First-principles data

| formula | symmetry | system | theory | remark | result | experiment |
|---|---|---|---|---|---|---|
| KNa | Pm-3m | - | DFT-PBEsol | doubtful | coefficient of linear expansion at 300 K averaged over the three principal axes 71.32 10⁻⁶/K; Grüneisen parameter at 300 K 1.433; heat capacity Cp at 300 K 54.90 J/(mol K); absolute entropy at 298.15 K 112.62 J/(mol K) | - |
| Y2IClO6 | No. 1 | element: I | a learned potential, harmonic, at constant volume, on a structure that the potential relaxed and DFT didn't | - | harmonic phonon heat capacity at 298 K calculated with a machine-learned potential 189 J/(mol K) | - |
| Li10Ca2O7 | P-3m1 | - | PBEsol, quasi-harmonic to first order, at constant pressure | - | heat capacity at constant pressure at 300 K by PBEsol 365 J/(mol K) | - |
| Ga2AlP3 | No. 156 | - | PET-OMAD-S (machine-learned potential) | - | lowest zone-centre optic mode frequency (negative when imaginary) 69.40 cm⁻¹; coefficient of linear expansion at 300 K averaged over the three principal axes 3.869 10⁻⁶/K; linear thermal expansivity normal to the c-axis at 300 K 3.547 10⁻⁶/K; CTE ∥ c at 300 K 4.515 10⁻⁶/K; Grüneisen parameter at 300 K 0.524; heat capacity Cp at 300 K 129.48 J/(mol K) | - |
| hexagonal close-packed Os | - | - | PET-OMAD-S (machine-learned potential) | - | absolute entropy at 298.15 K 31.20 J/(mol K) | standard entropy 32.6 J/(mol K) (hcp, 298 K) |
| NbW3 | No. 123 | - | PBEsol, quasi-harmonic to first order, at constant pressure | - | heat capacity at constant pressure at 300 K by PBEsol 95.6 J/(mol K) | - |
| SrPbF4 | P4/mmm | - | PET-OMAD-S (machine-learned potential) | - | coefficient of linear expansion at 300 K averaged over the three principal axes 22.50 10⁻⁶/K; Grüneisen parameter at 300 K 2.102; heat capacity Cp at 300 K 145.44 J/(mol K); absolute entropy at 298.15 K 196.44 J/(mol K) | - |
| HfH | No. 129 | element: H | a learned potential, harmonic, on a structure that the potential relaxed and DFT didn't | - | MLIP ratio of the top to the bottom of the first phonon gap (1 if gapless) 6; ZPE (MLIP) 116.6 meV atom⁻¹; vibrational entropy at 298 K by a learned potential 42.8 J/(mol K); H-projected average phonon frequency ⟨ω⟩ (ML potential) 1143 cm⁻¹; one-dimensional root-mean-square displacement of hydrogen at 298 K (MLIP) 0.129 Å | - |